First-principles data

Crystal	Symmetry	Method	Result
ordered GaSe₀.₇₅S₀.₂₅	Cm, #8	SevenNet-l3i5+D3(BJ) (machine-learned potential)	unit-cell volume (16 atoms) 380.4 Å³
K2BiNbO6	P4/mmm	SevenNet-0 (machine-learned potential)	unit-cell volume 144.4 Å³; number of formula units Z 1
MgAlGaO₄	Imma, #74	HSE	unit-cell volume 276.7 Å³; number of formula units Z 4
Y2RhPd	P4/mmm	r²SCAN	unit-cell volume (Z = 1) 82.68 Å³
NbTi3C4	Pmmm	MACE-MPA-0 (machine-learned potential)	unit-cell volume (Z = 1) 83.87 Å³
Co₁₈Ag₂₀Ge₃	P3̄, #147	r²SCAN	unit-cell volume (Z = 1) 590.0 Å³
TaWN2	P3m1	PET-OMat-S (machine-learned potential)	unit-cell volume 50.27 Å³; number of atoms in the cell 4
AgAuAs₂Te₂	P2₁/c, #14	r²SCAN+rVV10	unit-cell volume 616.8 Å³; number of atoms in the cell 24
Hf₆Zn₄InPb	I4/mmm, #139	vdW-DF2	unit-cell volume 504.4 Å³; number of atoms in the cell 24; volume per atom 21.02 Å³
Sm₂OSeF₂	P6₃/m, #176	r²SCAN	unit-cell volume 613.8 Å³; number of atoms in the cell 36
Au₂InAlS₂Se₂	C2, #5	OFR2	unit-cell volume 385.5 Å³; number of formula units Z 2
L12 TiCo₃	Pm3̄m, #221	GGA-PBEsol	unit-cell volume 43.92 Å³; number of formula units Z 1; volume per atom 10.98 Å³
Zn₂GaSbO₆	R3, #146	r²SCAN	unit-cell volume (hexagonal axes) 319.8 Å³; number of formula units Z 3
niobium metal (Nb)	-	GGA-PBE	unit-cell volume 36.16 Å³; number of atoms in the cell 2; volume per atom 18.08 Å³
TiNb3Mo2C3	P3m1	MACE-MPA-0 (machine-learned potential)	unit-cell volume (9 atoms) 118.4 Å³
Pb₄CdS₅	Immm, #71	HSE	unit-cell volume (Z = 2) 506.9 Å³
NpSn₃	Pm3̄m, #221	SevenNet-l3i5 (machine-learned potential)	unit-cell volume 101.3 Å³; number of atoms in the cell 4
InGa₄P₂As₃	I4̄m2, #119	GGA-PBEsol	unit-cell volume 453.1 Å³; number of formula units Z 2
Cs₂PdF₃Cl	Amm2, #38	AM05	unit-cell volume (Z = 2) 365.7 Å³
WGeSi	Ibam, #72	GGA-PBEsol	unit-cell volume 339.6 Å³; number of formula units Z 8
Zn₂SiGeP₄	I4̄, #82	GGA-PBEsol	unit-cell volume 307.1 Å³; number of formula units Z 2
B1 aluminium arsenide	-	GGA-PBEsol	unit-cell volume 145.0 Å³; number of atoms in the cell 8
Ti4TaAg3Al2	P4mm	MACE-MPA-0 (machine-learned potential)	unit-cell volume (Z = 1) 169.1 Å³
lithium fluoride (LiF)	P6₃/mmc, #194	HSEsol+SOC	unit-cell volume 36.68 Å³; number of formula units Z 2